DFT (r2SCAN) run on AsPO₅ (space group No. 19), 300 K finished: cutoff frequency for 50% of the phonon heat transport = 89 cm⁻¹, cutoff frequency for 90% of the phonon heat transport = 203 cm⁻¹
r2SCAN+rVV10 run on Sr₃ScP₃ (space group No. 62) finished: hole effective mass along [010] = 2.0 m₀, m*h,∥c = 2.6 m₀, mh* (∥ a) = 6.8 m₀
RPA@r2SCAN run on InGaBP₃ (space group No. 8) finished: ΔEf = -0.27 eV per atom
r2SCAN+U run on MgV4O8 (space group Pm) finished: ΔEf = -2.53 eV per atom
r2SCAN+U run on Li₂GeVO₅ (space group No. 129) finished: 11 component of the elastic stiffness tensor in Voigt notation = 219 GPa, 12 component of the elastic stiffness tensor in Voigt notation = 72.6 GPa, 13 component of the elastic stiffness tensor in Voigt notation = 72.7 GPa, 33 component of the elastic stiffness tensor in Voigt notation = 112 GPa, 44 component of the elastic stiffness tensor in Voigt notation = 60.9 GPa, 66 component of the elastic stiffness tensor in Voigt notation = 61.2 GPa
r2SCAN+rVV10 run on Rb₂LaUSe₄ (space group No. 10) finished: VB1–VB2 splitting in the spin channel of the VBM = 0.01 eV
r2SCAN+rVV10 run on InSb₃Te₆ (space group No. 11), (1 0 1) facet finished: E_vac − E_VBM = 4.80 eV
DFT (r2SCAN) run on TiV₃ (space group No. 63) finished: atomic volume = 14.8 Å^3/atom